First-principles data

[DFT-r2SCAN] SnAuPr in P6₃/mmc, No. 194: ε2^inter(0.5 eV) = 19, ε2^inter(0.75 eV) = 61, ε2^inter(1 eV) = 33, ε2^inter(1.25 eV) = 25, ε2^inter(1.5 eV) = 28, ε2^inter(2 eV) = 15
[DFT-r2SCAN] SnGaSr₂ in Amm2, No. 38: ε2^inter(3 eV) = 12, ε2^inter(5 eV) = 5.6
[DFT-r2SCAN] ScZrF6 in Fm-3m: ε2^inter(3 eV) = 0.00, ε2^inter(5 eV) = 0.01
[DFT-r2SCAN] Mo₄Nb₂Ti₅ in P-1, No. 2: ε2^inter(0.5 eV) = 137, ε2^inter(0.75 eV) = 79, ε2^inter(1 eV) = 54, ε2^inter(1.25 eV) = 37, ε2^inter(1.5 eV) = 29, ε2^inter(2 eV) = 24
[DFT-r2SCAN] Zn₅Cu₁₂Ba₂ in R-3m, No. 166: ε2^inter(0.5 eV) = 128, ε2^inter(0.75 eV) = 71, ε2^inter(1 eV) = 49, ε2^inter(1.25 eV) = 32, ε2^inter(1.5 eV) = 22, ε2^inter(2 eV) = 11
[DFT-r2SCAN] In₄Ag₂Cu in C2/m, No. 12: ε2^inter(0.5 eV) = 106, ε2^inter(0.75 eV) = 72, ε2^inter(1 eV) = 50, ε2^inter(1.25 eV) = 38, ε2^inter(1.5 eV) = 32, ε2^inter(2 eV) = 18
[DFT-r2SCAN] La3FeSn in Pm-3m: ε2^inter(3 eV) = 22, ε2^inter(5 eV) = 6.9
[DFT-r2SCAN] AgAu2Al2 in P4/mbm: ε2^inter(0.5 eV) = 53, ε2^inter(0.75 eV) = 48, ε2^inter(1 eV) = 51, ε2^inter(1.25 eV) = 49, ε2^inter(1.5 eV) = 43, ε2^inter(2 eV) = 19
[r2SCAN+rVV10] PtCoS₄ in P2/m, No. 10: ε2^inter(3 eV) = 16, ε2^inter(5 eV) = 6.1
[DFT-r2SCAN] AuRhFe₂ in P4/mmm, No. 123: ε2^inter(0.5 eV) = 28, ε2^inter(0.75 eV) = 20, ε2^inter(1 eV) = 21, ε2^inter(1.25 eV) = 22, ε2^inter(1.5 eV) = 30, ε2^inter(2 eV) = 27
[DFT-r2SCAN] MgAg8 in I4/mmm: ε2^inter(0.5 eV) = 44, ε2^inter(0.75 eV) = 11, ε2^inter(1 eV) = 5.2, ε2^inter(1.25 eV) = 2.9, ε2^inter(1.5 eV) = 1.8, ε2^inter(2 eV) = 0.87
[DFT-r2SCAN] Rh₄ScLa₂P₃ in P-4m2, No. 115: ε2^inter(3 eV) = 16, ε2^inter(5 eV) = 9.5